Computed values

ordered Ca2Se0.5S2.5 (No. 8) was studied in DFT (r2SCAN), where its density equals 2.881 g cm⁻³, its mean distance to the closest neighbouring atom equals 2.587 Å, its length of lattice vector a equals 8.484 Å, its unit-cell parameter b equals 7.457 Å, its unit cell dimension c equals 7.283 Å and its angle between the a and c axes of the conventional cell equals 90.88 degrees.